DFT results

ordered Ba₀.₅Sr₀.₅Pb₂ [No. 11], superlattice with 2/2 periodicity by DFT-r2SCAN => mean distance from Ba to its 6 nearest neighbours 3.507 Å, mean distance from Sr to its 6 nearest neighbours 3.417 Å